DFT results

r2SCAN+rVV10 run on Tl3SiTe3 in No. 2, (203) surface plane finished: surface energy = 0.31 J/m2
r2SCAN with HSE06 band edges run on AgCuIn2S4 in I-42m, Cu on Ag's site, in the growth that favours it most finished: formation energy with Fermi level at valence band top (charge 0) = 0.03 eV
r2SCAN+U run on Na2Mn(CO3)2 in No. 148 finished: energy above hull = 0.0 meV/atom, density = 3.05 g/cm³
PBEsol run on Au2In7Sn in No. 1 finished: theoretical band gap = 0.00 eV
r2SCAN with spin–orbit coupling run on ScP3O9 in No. 9 finished: valence spin splitting = 0.00 meV, conduction spin splitting = 0.00 meV
HSE06 run on Ca3Fe2O7 in No. 36 finished: theoretical band gap = 0.00 eV
HSE06, as a correction to r2SCAN+rVV10 run on MgZrO3 in R-3, (0001) surface (remark: about 1.3 eV more on a face of like energy) finished: surface ionisation energy by HSE06 = 6.79 eV, surface electron affinity by HSE06 at the most stable face = 0.57 eV
r2SCAN run on In2GaSn in No. 123 finished: permittivity at 633 nm (ε1) = -47, permittivity at 633 nm (ε2) = 24
r2SCAN run on SrTc2F11 in No. 140 finished: electron density of states mass = 19 m_e, effective density of conduction states at 300 K = 2.1e+21 per cm³, distance to the next conduction band of its spin = 0.02 eV, hole density of states mass = 17 m_e, effective density of valence states at 300 K = 1.8e+21 per cm³, distance to the next valence band of its spin = 0.00 eV
PBEsol run on W2GaC in No. 194 (remark: without LO-TO splitting) finished: highest zone-center phonon = 645 cm-1
r2SCAN run on Ni5Zn in P-62m finished: magnetic moment = 0.44 μB/atom
r2SCAN+rVV10 run on Co3Se4 in No. 12 finished: formation energy = -0.32 eV/atom [measured: Co0.75Se (alloy): formation enthalpy -54.5 kJ/mol (298.15 K, recalculated from high-temperature measurements)]
PBEsol run on PbSnSTe in No. 8, (010) surface plane, t_film = 10.7 Å finished: surface electron affinity = 4.00 eV
r2SCAN with HSE06 band edges run on CuGaSeS in No. 24, point defect F_{Se} finished: transition level above valence band (+1/-1) = 1.07 eV, transition level below conduction band (+1/-1) = 0.67 eV
HSE06 with spin–orbit coupling run on AgIrS2 in No. 11, n-type carriers finished: Seebeck coefficient at 300 K (doping 1e+18 per cm³) = -526 μV/K, Seebeck coefficient at 300 K (doping 1e+19 per cm³) = -330 μV/K, Seebeck coefficient at 300 K (doping 1e+20 per cm³) = -149 μV/K, Seebeck coefficient at 300 K (doping 1e+21 per cm³) = -43 μV/K
r2SCAN run on CrPN3 in No. 38 finished: mean Bader basin volume (Cr) = 8.3 Å³, mean Bader basin volume (P) = 3.5 Å³, mean Bader basin volume (N) = 15.5 Å³
r2SCAN run on Sr2IrZn7 in P-4m2 finished: theoretical band gap = 0.00 eV
r2SCAN+U+rVV10 run on FeP5O15 in No. 11 finished: magnetic moment = 0.33 μB/atom
r2SCAN run on Sr2AgZnF8 in No. 2 finished: electron mass (along [1−10]) = 7.9 m_e
r2SCAN+rVV10 with HSE06 band edges run on hexagonal BeO(11-20)/trigonal HfS2(0001) heterostructure finished: valence offset (film less substrate) = -1.58 eV, conduction offset (film less substrate) = 6.16 eV
r2SCAN+rVV10 run on Ba3ScTe5 in P63/mcm, (0001) surface, ending in Ba3Te3 over ScTe2 and, on the other side, ending in ScTe2 over Ba3Te3 finished: mean surface energy = 0.66 J/m², mean tensile surface stress averaged over directions = 0.0 N/m
PBEsol run on Ti2NbWAl2 in No. 107 finished: theoretical band gap = 0.00 eV
r2SCAN+U run on V2O3F3 in No. 1 finished: mean Bader basin volume (V) = 6.7 Å³, mean Bader basin volume (O) = 14.6 Å³, mean Bader basin volume (F) = 13.5 Å³
OFR2 run on ScGaAlN3 in No. 156, uniaxial [1-100] strain of -0.5% finished: energy relative to the unstrained cell = 0.334 meV/atom, uniaxial stress, positive in tension = -1.987 GPa